With hybrid DFT (HSE06), we obtain for NaLi3S2O8 (P1) a cell volume (14 atoms) of 180.3 Å³ and a volume per atom of 12.88 Å³.
Calculations on ZnCaNH (P3m1) with DFT (r2SCAN) yield a cell volume V of 50.76 Å³ and a number of formula units Z of 1.